[r2SCAN+rVV10] monolayer MoSSe (Se side down) contacted by TiN(100): unrelaxed work of separation W_sep = 0.627 J/m², equilibrium interlayer distance d_eq = 3.08 angstrom, work function Φ of the contact = 2.86 eV, VL shift on addition of the two-dimensional layer = 1.78 eV
[r2SCAN+rVV10] monolayer MoS2 contacted by Pb(110): unrelaxed work of separation W_sep = 0.448 J/m², equilibrium interlayer distance d_eq = 2.964 angstrom, work function Φ of the contact = 3.750 eV, VL shift on addition of the two-dimensional layer = 0.776 eV
[r2SCAN+rVV10] monolayer Bi2Te3 contacted by Sb(0001): unrelaxed work of separation W_sep = 0.406 J/m², equilibrium interlayer distance d_eq = 2.565 angstrom, work function Φ of the contact = 4.393 eV, VL shift on addition of the two-dimensional layer = -0.013 eV
[r2SCAN+rVV10] monolayer ZrNCl contacted by Pt(111): unrelaxed work of separation W_sep = 0.422 J/m², equilibrium interlayer distance d_eq = 3.16 angstrom, work function Φ of the contact = 5.84 eV, VL shift on addition of the two-dimensional layer = -0.661 eV